formula & case & theory & absolute Seebeck coefficient S(T = 600 K) at doping level N = 1e+18 cm⁻³ [μV/K] & absolute Seebeck coefficient S(T = 600 K) at doping level N = 1e+19 cm⁻³ [μV/K] & absolute Seebeck coefficient S(T = 600 K) at doping level N = 1e+20 cm⁻³ [μV/K] \\
\hline
melilite-type Sr₂MgGe₂O₇ & mobile electrons & HSE06 + SOC & -472 & -277 & -110 \\